At the r2SCAN level, Zn2Ga10Sn (space group No. 69) shows an E_above_hull of 165 meV atom⁻¹, an energy of cohesion of 2.50 eV/atom, a DOS at EF of 0.37 per eV per atom, a band-structure Sommerfeld coefficient γ_band of 11.4 mJ/(mol K²), a mass density of 6.47 g/cc and a ΔHf (incl. SOC) of 0.166 eV/atom.
According to PBEsol+DMFT, RhPtAgAl (space group F-43m) (at 5 GPa) has a Sommerfeld coefficient γ of 5.280 mJ/(mol K²).
At the r2SCAN level, non-crystalline Fe-Ni-B-P (18 at.% Ni, 10 at.% B and 8 at.% P, balance Fe) (remark: a learned potential made the glass) shows a vibrational entropy (300 K) of 3.26 k_B per atom and a phonon zero-point energy of 43.5 meV atom⁻¹.
According to r2SCAN, gallium orthotantalate (GaTaO4) (space group No. 33) has a constant-volume heat capacity (Cv, 50 K) of 14.4 J/(mol K), a constant-volume heat capacity (Cv, 100 K) of 42.0 J/(mol K), a constant-volume heat capacity (Cv, 200 K) of 85.8 J/(mol K), a constant-volume heat capacity (Cv, 298 K) of 111.0 J/(mol K), a constant-volume heat capacity (Cv, 600 K) of 137.4 J/(mol K) and a constant-volume heat capacity (Cv, 1000 K) of 145.2 J/(mol K).
At the r2SCAN+rVV10 level, Tl3Bi2MnTe6 (space group No. 12) shows an E_above_hull of 21 meV atom⁻¹, an energy of cohesion of 2.91 eV/atom, a DOS at EF of 0.32 per eV per atom, a band-structure Sommerfeld coefficient γ_band of 9.1 mJ/(mol K²), a mass density of 7.92 g/cc and a ΔHf (incl. SOC) of -0.293 eV/atom.
According to PBEsol+DMFT, Hf3Pd2In3 (10-10) (space group No. 189) (film 6.4 angstroms in thickness) has a Sommerfeld coefficient γ of 13.312 mJ/(mol K²).
At the r2SCAN+rVV10, harmonic, at constant volume level, Pb4SnTe5 (space group No. 166) shows a harmonic vibrational heat capacity at 298 K calculated with r2SCAN of 247 J/(mol K).
At the r2SCAN level, La2Rh4GaSi3 (space group No. 115) shows an E_above_hull of 37 meV atom⁻¹, an energy of cohesion of 5.69 eV/atom, a DOS at EF of 0.61 per eV per atom, a band-structure Sommerfeld coefficient γ_band of 14.4 mJ/(mol K²) and a mass density of 7.88 g/cc.
According to r2SCAN, Mg4AgIn7 (space group C2/m) has an E_above_hull of 43 meV atom⁻¹, an energy of cohesion of 2.28 eV/atom, a DOS at EF of 0.37 per eV per atom, a band-structure Sommerfeld coefficient γ_band of 10.4 mJ/(mol K²) and a mass density of 6.09 g/cc.
According to r2SCAN, ZrMoSb4 (space group No. 8) has an E_above_hull of 18 meV atom⁻¹, an energy of cohesion of 3.88 eV/atom, a DOS at EF of 0.07 per eV per atom, a band-structure Sommerfeld coefficient γ_band of 0.96 mJ/(mol K²), a mass density of 7.97 g/cc and a ΔHf (incl. SOC) of -0.299 eV/atom.
According to r2SCAN, La2Rh5Ga2Sn (space group No. 127) has an E_above_hull of 52 meV atom⁻¹, an energy of cohesion of 5.19 eV/atom, a DOS at EF of 0.29 per eV per atom, a band-structure Sommerfeld coefficient γ_band of 6.9 mJ/(mol K²), a mass density of 9.64 g/cc and a ΔHf (incl. SOC) of -0.789 eV/atom.
According to r2SCAN, WMoRhPt (space group Pmmm) has an E_above_hull of 41 meV atom⁻¹, an energy of cohesion of 6.41 eV/atom, a DOS at EF of 0.62 per eV per atom, a band-structure Sommerfeld coefficient γ_band of 5.84 mJ/(mol K²), a mass density of 16.14 g/cc and a ΔHf (incl. SOC) of -0.226 eV/atom.
At the r2SCAN level, Na2Dy2B2TeO10 (space group P21/c) shows an entropy of lattice vibrations at 50 K of 20 J/(mol K), an entropy of lattice vibrations at 100 K of 80 J/(mol K), an entropy of lattice vibrations at 200 K of 207 J/(mol K), an entropy of lattice vibrations at 298 K of 314 J/(mol K), an entropy of lattice vibrations at 600 K of 552 J/(mol K) and an entropy of lattice vibrations at 1000 K of 751 J/(mol K).
At the r2SCAN level, YBiO3 (space group No. 62) shows an entropy of lattice vibrations at 50 K of 13.0 J/(mol K), an entropy of lattice vibrations at 100 K of 39.0 J/(mol K), an entropy of lattice vibrations at 200 K of 89.0 J/(mol K), an entropy of lattice vibrations at 298 K of 128.0 J/(mol K), an entropy of lattice vibrations at 600 K of 207.5 J/(mol K) and an entropy of lattice vibrations at 1000 K of 269.5 J/(mol K).
According to r2SCAN, BaLa2Ag3 (space group No. 123) has an E_above_hull of 23 meV atom⁻¹, an energy of cohesion of 3.33 eV/atom, a DOS at EF of 0.89 per eV per atom, a band-structure Sommerfeld coefficient γ_band of 12.60 mJ/(mol K²) and a mass density of 6.88 g/cc.
At the r2SCAN+rVV10, harmonic, at constant volume level, BiClF2 (space group No. 11) shows a harmonic vibrational heat capacity at 298 K calculated with r2SCAN of 91.6 J/(mol K).